Simulation summary

At the r2SCAN with HSE06 band edges level, the Zr_La defect in fergusonite LaNbO4 (at the allowed chemical potentials that minimize its formation energy) (remark: further charges may be stable) shows a midgap formation energy of -0.25 eV.

At the r2SCAN with HSE06 band edges level, the Ti_Ta defect in orthorhombic CsTaB2O6 (Pmn21, No. 31) (at the allowed chemical potentials that minimize its formation energy) (remark: further charges may be stable) shows a midgap formation energy of 0.65 eV.

According to r2SCAN with HSE06 band edges, V vacancy in Ta9VO25 (I-4) (in the growth that favours it most) (remark: further charges may be stable) has a midgap formation energy of 5.88 eV.

According to r2SCAN+rVV10 with HSE06 band edges, the Te_i defect in tetragonal Ga2TeS2 (I41md, No. 109) (at the allowed chemical potentials that minimize its formation energy) (remark: further charges may be stable) has a midgap formation energy of 1.53 eV.

At the r2SCAN with HSE06 band edges level, the v_S defect in orthorhombic Ag2HgSiS4 (Pmn21, No. 31) (under growth conditions most conducive to the defect, on the 2a site at (0, 0.39, 0.87)) (remark: further charges may be stable) shows a midgap formation energy of 1.37 eV.

At the r2SCAN with HSE06 band edges level, Cl on O's site in SrHfO3 (Pnma) (site 4c at 0.48 0.25 0.57, in the growth that favours it most) shows a midgap formation energy of 0.70 eV.

According to r2SCAN with HSE06 band edges, the Al_Ga defect in monoclinic GaAl2N3 (Cm, No. 8) (under growth conditions most conducive to the defect, on the 2a site at (0, 0, 0)) (remark: Its formation energy is below zero at every Fermi level, so either the crystal takes up this defect in bulk, or a competing phase that would limit it isn't listed) has a midgap formation energy of -0.11 eV.

At the r2SCAN+rVV10 with HSE06 band edges level, As vacancy in BaGa2As2 (P21/c) (site 4e at 0.29 0.11 0.97, in the growth that favours it most) shows a midgap formation energy of 1.70 eV.

According to r2SCAN with HSE06 band edges, the N_O defect in monoclinic Sr2Sb2O2Se3 (C2/m, No. 12) (at the allowed chemical potentials that minimize its formation energy) (remark: By its imaginary polar vibration the perfect crystal would distort at 0 K, and these numbers are for the undistorted form) has a midgap formation energy of 2.43 eV.

At the r2SCAN with HSE06 band edges level, the H_i defect in monoclinic ordered CuInSe0.5S1.5 (C2, No. 5) (at the allowed chemical potentials that minimize its formation energy) (remark: further charges may be stable) shows a midgap formation energy of 1.38 eV.

According to r2SCAN with HSE06 band edges, the N_S defect in monoclinic ordered CuInTe0.5S1.5 (C2, No. 5) (2b site (0, 0.2, 0.5), under growth conditions most favorable to the defect) has a midgap formation energy of 2.62 eV.

According to r2SCAN+rVV10 with HSE06 band edges, F on Te's site in Mg3Te2Se (Cc) (site 4a at 0.39 0.08 0.14, in the growth that favours it most) has a midgap formation energy of 1.32 eV.